Calculations on SnGeTeSe in Pmn2$_1$ with r2SCAN+rVV10 yield a volume of the unit cell of 218.6 Å³, a number of formula units Z of 2 and a volume per atom of 27.32 Å³.
Calculations on Pt$_2$Ni$_3$Co in P3m1 with HSE06 hybrid DFT yield a conventional cell volume (Z = 1) of 79.64 Å³ and a volume per atom of 13.27 Å³.
With PBE+D4, we obtain for InGaAs2 in R-3m a cell volume (hexagonal axes) of 250.4 Å³, a number of formula units Z of 3 and a volume per atom of 20.87 Å³.
Calculations on Ru3Ti2Al in P-3m1 with DFT (PBEsol) yield a unit cell volume (6 atoms) of 82.65 Å³ and a volume per atom of 13.78 Å³.